Calculated properties

| Compound | Space group | Method | Result |
|---|---|---|---|
| Ni₂Zr₂Ca | No. 139 | PET-OMat-S (machine-learned potential) | unit cell volume 205.4 Å³; number of formula units Z 2; volume per atom 20.54 Å³ |
| AlCu₅O₃S | No. 164 | r2SCAN+rVV10 | unit cell volume 501.2 Å³; number of formula units Z 4 |